Computed values

| Formula | Symmetry | Case | Method | Remark | min. optical phonon freq. at Γ (imag. as negative) [cm⁻¹] |
|---|---|---|---|---|---|
| Ba2 O6 Sn1 Zr1 | Fm-3m, #225 | - | DFT (r2SCAN) | doubtful: two programs disagree under PBEsol | 82.47 |
| AlAsSiSe | P3m1 | +2% uniaxial strain along [11-20], other dimensions held | PET-MAD-S 1.6+D3(BJ) (machine-learned potential) | - | 73.06 |